Simulation summary

[HSE06 hybrid DFT] GaSe₀.₃₇₅S₀.₆₂₅ (P6₃/mmc), random solid solution: gaps to the conduction edge at other points (K) = 2.37 eV
[HSE06 hybrid DFT] Bi₂Te₁.₄₆₇Se₁.₅₃₃ (R3̄m), random solid solution: gaps to the conduction edge at other points (zone-boundary point k = (0, 0, 1.5)) = 1.00 eV
[HSE06 hybrid DFT] Y₆W₀.₇₅Te₀.₂₅O₁₂ (R3̄), random solid solution: gaps to the conduction edge at other points (zone-boundary point k = (0.5, 0.5, 0)) = 4.68 eV, gaps to the conduction edge at other points (near k = (0.53, 0.27, 0.07)) = 4.68 eV, gaps to the conduction edge at other points (Γ) = 4.75 eV
[HSE06 hybrid DFT] In1.75Ga5.25Te10 (R32), random alloy: gaps to the conduction edge at other points (near k = (0, 0.6, 0.48)) = 1.69 eV, gaps to the conduction edge at other points (Γ) = 1.91 eV